With PBEsol+DMFT, we obtain for VNiGe (space group P-6m2) a Sommerfeld coefficient γ of 13.551 mJ/(mol K²).

With PBEsol+DMFT, we obtain for ordered Nb3Al0.5Ga0.5 (space group No. 200) a Sommerfeld coefficient γ of 17.316 mJ/(mol K²).

Calculations on RuLiO3(001) surface (space group No. 62) (t_film = 7.5 Å) with PBEsol+DMFT yield a Sommerfeld coefficient γ of 5.460 mJ/(mol K²).

With PBEsol+DMFT, we obtain for MoWPt8 (space group P4/m) a Sommerfeld coefficient γ of 21.72 mJ/(mol K²).

Calculations on Ag3VSe4 (space group Imm2) with PBEsol+DMFT yield a Sommerfeld coefficient γ of 12.432 mJ/(mol K²).

With PBEsol+DMFT, we obtain for Ag2RuSc3 (space group No. 123) a Sommerfeld coefficient γ of 8.910 mJ/(mol K²).

With PBEsol+DMFT, we obtain for AlRh2B2 (space group No. 139) a Sommerfeld coefficient γ of 4.945 mJ/(mol K²).

Calculations on La2CoIr5Rh4 (space group Immm) with PBEsol+DMFT yield a Sommerfeld coefficient γ of 48.85 mJ/(mol K²).

Calculations on NiCd6 (space group R-3m) with PBEsol+DMFT yield a Sommerfeld coefficient γ of 5.537 mJ/(mol K²).

Calculations on BaSrCo4P8 (space group P4/mmm) (+3% biaxial strain in the (001) plane, other dimensions held) with PBEsol+DMFT yield a Sommerfeld coefficient γ of 30.77 mJ/(mol K²).

With PBEsol+DMFT, we obtain for Sc4IrCoAu2 (space group R-3m) a Sommerfeld coefficient γ of 17.312 mJ/(mol K²).

Calculations on Ru2VSi (space group No. 131) with PBEsol+DMFT yield a Sommerfeld coefficient γ of 11.984 mJ/(mol K²).